Compound	Space group	Method	Energy separation ΔE to the next valence band [eV]
theta-aluminum(III) oxide	-	DFT (r2SCAN)	0.62
jalpaite (CuAg3S2)	-	DFT (r2SCAN)	0.29
Be4CdTe5	#119	r²SCAN+rVV10	0.00
C12H19N5O2	#2	r²SCAN+rVV10	0.00
YZr5Si5O24P	#21	DFT (r2SCAN)	0.08
Ag2TeS	#1	r²SCAN+rVV10	0.56
CeBrCl3	#12	r²SCAN+rVV10	0.18
In2YIO8	#65	DFT (r2SCAN)	0.57
vacancy-ordered double perovskite caesium zirconium chloride	-	r²SCAN+rVV10	0.00
ZrCs2Br4F2	#12	r²SCAN+rVV10	0.04
ZnLaAsSe	#166	r²SCAN+rVV10	0.00
K3SbO4	#13	DFT (r2SCAN)	0.00
C7H6O4	#2	r²SCAN+rVV10	0.07
LiNaRbSb	#160	r²SCAN+rVV10	0.00
Rb2Te2	#55	r²SCAN+rVV10	0.23
Ac2LiRbS4	#63	r²SCAN+rVV10	0.00
SnK2I2Br2	#12	r²SCAN+rVV10	1.16
C14H10Cl2N2	#14	r²SCAN+rVV10	0.00
2H-copper(I) gallium oxide	#194	DFT (r2SCAN)	0.00
SrRbCs2F5	#71	DFT (r2SCAN)	0.00
monoclinic L-histidine (C6H9N3O2)	-	r²SCAN+rVV10	0.18
α-AgI3O8	-	DFT (r2SCAN)	0.00
SnHfSr2O6	#14	DFT (r2SCAN)	0.00
C10H7N3S2	P21/m	r²SCAN+rVV10	0.09